Task: estimate the r2SCAN meta-GGA result for orthorhombic LaY2In2 [Cmcm, orthorhombic].
Answer: energy above hull 108 meV/atom, cohesive energy 3.87 eV/atom, states at Fermi level 0.94 per eV per atom, unenhanced Sommerfeld coefficient 11.15 mJ/(mol K²) and density 6.11 g/cm³

Task: estimate the r2SCAN meta-GGA result for tetragonal MgPd4Zn2Ga [P4/mmm, tetragonal].
Answer: energy above hull 10 meV/atom, cohesive energy 3.63 eV/atom, states at Fermi level 0.28 per eV per atom, unenhanced Sommerfeld coefficient 5.28 mJ/(mol K²) and density 9.35 g/cm³